DFT results

cubic Mn1 Po1 in F4̄3m
functional: HSE06+D3
total moment μ_tot: 0.00 μB per formula unit

ZrVP in P-62m
functional: rMS-RPBEl
total moment μ_tot: 1.31 μB per formula unit